Simulation summary

compound & space group & method & result \\
\hline
ZrWC & P3m1 & DFT (PBE) & atomic volume 14.5 A^3/atom \\
ZrSe$_{2}$ & P4$_{2}$/nmc & DFT (PBEsol) & minimum optical phonon frequency ω$_{min}$ at the Γ point (imaginary modes negative) -43.22 1/cm \\
AgScS2 & P3m1 & r2SCAN+rVV10 & heat of formation -1.43 eV/atom \\
Mn$_{2}$TiO$_{5}$ & Cmc2$_{1}$ & r2SCAN+U & calculated band-gap energy 0.41 eV \\